First-principles data

According to DFT (PBE), NaMn2O4 in C2/m has a largest site-resolved magnetic moment of 2.10 μ_B, a saturation magnetic polarisation Js of 0.73 T, an absolute spin polarisation at the Fermi level of 100 % and an energy of the lowest non-ferromagnetic order relative to the ferromagnetic state of -0.2 meV per magnetic atom.
According to EAM (force field), TaW3 in Pm-3m has a lowest optical-branch frequency at the BZ center (negative for an imaginary mode) of 116.3 cm-1.
At the r2SCAN+rVV10 level, Hf3PdN in Cmcm shows a ΔEf of -1.2 eV/atom.
According to r2SCAN meta-GGA, LuFeB4 in Cmmm (remark: the magnetic order is undecided) has a total magnetic moment per atom of 0.2 μ_B/atom.